DFT results

Formula  Space group  Theory  Remark  Result
Sr<sub>6</sub>Y<sub>2</sub>Ga<sub>4</sub>O<sub>15</sub> (strontium yttrium gallium oxide)  C2  DFT-r2SCAN  -  elastic tensor component C<sub>46</sub> 4.6 GPa
YBiCr2O6  R3  r²SCAN+U  -  elastic tensor component C<sub>11</sub> 319 GPa; elastic tensor component C<sub>12</sub> 151 GPa; elastic tensor component C<sub>13</sub> 97.4 GPa; elastic tensor component C<sub>33</sub> 173 GPa; elastic tensor component C<sub>44</sub> 99.0 GPa; elastic tensor component C<sub>14</sub> -13.6 GPa
Cd<sub>5</sub>S<sub>4</sub>Se  R3m  r²SCAN+rVV10 and r²SCAN  -  elastic tensor component C<sub>11</sub> 87.8 GPa; elastic tensor component C<sub>12</sub> 50.3 GPa; elastic tensor component C<sub>13</sub> 45.2 GPa; elastic tensor component C<sub>33</sub> 93.4 GPa; elastic tensor component C<sub>44</sub> 13.3 GPa; elastic tensor component C<sub>14</sub> -7.3 GPa
TaWMo<sub>4</sub> intermetallic  Cmmm  DFT-r2SCAN  -  elastic tensor component C<sub>11</sub> 427 GPa; elastic tensor component C<sub>12</sub> 167 GPa; elastic tensor component C<sub>13</sub> 221 GPa; elastic tensor component C<sub>22</sub> 480 GPa; elastic tensor component C<sub>23</sub> 166 GPa; elastic tensor component C<sub>33</sub> 428 GPa
TaPd<sub>4</sub>Pt<sub>4</sub> intermetallic  I4/mmm  DFT-r2SCAN  -  elastic tensor component C<sub>11</sub> 349 GPa; elastic tensor component C<sub>12</sub> 140 GPa; elastic tensor component C<sub>13</sub> 200 GPa; elastic tensor component C<sub>33</sub> 302 GPa; elastic tensor component C<sub>44</sub> 104 GPa; elastic tensor component C<sub>66</sub> 45.2 GPa
LaTiIr intermetallic  P4/nmm  DFT-r2SCAN  -  elastic tensor component C<sub>11</sub> 145 GPa; elastic tensor component C<sub>12</sub> 84.5 GPa; elastic tensor component C<sub>13</sub> 85.3 GPa; elastic tensor component C<sub>33</sub> 122 GPa; elastic tensor component C<sub>44</sub> 9.3 GPa; elastic tensor component C<sub>66</sub> 28.3 GPa
Cd<sub>4</sub>ZnO<sub>5</sub> (cadmium zinc oxide)  I4  DFT-r2SCAN  -  elastic tensor component C<sub>16</sub> 4.3 GPa
Mg2CdTeSe2  Cmc21  r²SCAN+rVV10  -  elastic tensor component C<sub>44</sub> 12.9 GPa; elastic tensor component C<sub>55</sub> 12.8 GPa; elastic tensor component C<sub>66</sub> 14.5 GPa
GeNZr<sub>3</sub>  Cmcm  DFT-r2SCAN  -  elastic tensor component C<sub>11</sub> 265 GPa; elastic tensor component C<sub>12</sub> 124 GPa; elastic tensor component C<sub>13</sub> 112 GPa; elastic tensor component C<sub>22</sub> 234 GPa; elastic tensor component C<sub>23</sub> 104 GPa; elastic tensor component C<sub>33</sub> 324 GPa
C<sub>9</sub>H<sub>15</sub>BN<sub>8</sub>  P-1  r²SCAN+rVV10  -  elastic tensor component C<sub>11</sub> 19.7 GPa; elastic tensor component C<sub>12</sub> 7.4 GPa; elastic tensor component C<sub>13</sub> 5.7 GPa; elastic tensor component C<sub>22</sub> 24.8 GPa; elastic tensor component C<sub>23</sub> 11.7 GPa; elastic tensor component C<sub>33</sub> 26.0 GPa
TiCd intermetallic  P4/nmm  DFT-r2SCAN  elastically unstable  elastic tensor component C<sub>11</sub> 177 GPa; elastic tensor component C<sub>12</sub> 50.0 GPa; elastic tensor component C<sub>13</sub> 60.4 GPa; elastic tensor component C<sub>33</sub> 112 GPa; elastic tensor component C<sub>44</sub> 52.0 GPa; elastic tensor component C<sub>66</sub> -0.9 GPa
SrMg<sub>2</sub>Al<sub>2</sub>N<sub>4</sub> (strontium magnesium aluminum nitride)  Cm  DFT-r2SCAN  -  elastic tensor component C<sub>11</sub> 232 GPa; elastic tensor component C<sub>12</sub> 76.1 GPa; elastic tensor component C<sub>13</sub> 96.2 GPa; elastic tensor component C<sub>22</sub> 280 GPa; elastic tensor component C<sub>23</sub> 78.2 GPa; elastic tensor component C<sub>33</sub> 234 GPa